DFT results

- Pt3ThCa in Cmmm, #65: r²SCAN+rVV10 magnetic moment 0.00 μB per formula unit